Calculated properties

* Ag3NaF6 (space group Amm2, no. 38): r2SCAN meta-GGA distance to the convex hull 44 meV atom⁻¹, cohesive energy (E_coh) 3.08 eV per atom, mass density 4.94 g cm⁻³
* Pu5Sr5O18 (space group P-1, no. 2): r2SCAN+U distance to the convex hull 0.0 meV atom⁻¹, mass density 7.66 g cm⁻³
* avogadrite (KBF4) (space group Pnma): r2SCAN meta-GGA distance to the convex hull 0.0 meV atom⁻¹, cohesive energy (E_coh) 5.01 eV per atom, mass density 2.60 g cm⁻³; vs experimental value: density = 2.498 g/cm³ (orthorhombic)
* InMgRbBr6 (space group P-31c, no. 163): r2SCAN+rVV10 distance to the convex hull 25 meV atom⁻¹, cohesive energy (E_coh) 3.03 eV per atom, mass density 3.77 g cm⁻³
* CuRuO3F (space group P-1): r2SCAN meta-GGA distance to the convex hull 83 meV atom⁻¹, cohesive energy (E_coh) 4.39 eV per atom, mass density 5.60 g cm⁻³
* C12H4O2S5 (space group P-1, no. 2): r2SCAN+rVV10 distance to the convex hull 327 meV atom⁻¹, cohesive energy (E_coh) 5.30 eV per atom, mass density 1.93 g cm⁻³
* HgSrGeS4 (space group Ama2, no. 40): r2SCAN+rVV10 distance to the convex hull 0.0 meV atom⁻¹, cohesive energy (E_coh) 3.73 eV per atom, mass density 4.75 g cm⁻³, spin-orbit-corrected formation energy per atom -1.013 eV per atom
* ThLiRbS3 (space group Cmcm, no. 63): r2SCAN+rVV10 distance to the convex hull 0.0 meV atom⁻¹, cohesive energy (E_coh) 4.96 eV per atom, mass density 4.40 g cm⁻³, spin-orbit-corrected formation energy per atom -1.950 eV per atom